First-principles data

B11 TiAg
functional: DFT (LDA)
volume of the unit cell: 64.14 Å³
number of formula units Z: 2
volume per atom: 16.04 Å³